| crystal | symmetry | functional | result |
|---|---|---|---|
| GeSiO4 | #109 | SevenNet-0 (machine-learned potential) | cell volume 212.5 Å³; number of formula units Z 4; volume per atom 8.853 Å³ |
| CuLiAsP3 | #4 | r2SCAN+rVV10 | conventional cell volume 208.8 Å³; number of atoms in the cell 12; volume per atom 17.40 Å³ |
| Ni5ZrO10B2 | #26 | r2SCAN+U | unit-cell volume (36 atoms) 356.8 Å³ |
| AsTe | #194 | DFT (PBEsol) | conventional cell volume (Z = 2) 99.77 Å³ |
| Ni4Ru3FeTa4Mg4 | #215 | r2SCAN meta-GGA | unit cell volume (16 atoms) 228.5 Å³ |
| ZnBaOS | #63 | r2SCAN meta-GGA | cell volume 315.8 Å³; number of formula units Z 4 |
| PtNa2Se2 | #36 | HSE06+D3 | unit cell volume 415.4 Å³; number of atoms in the cell 20 |
| zinc-blende BP | F-43m | CHGNet 0.3.0 (machine-learned potential) | cell volume (8 atoms) 93.65 Å³ |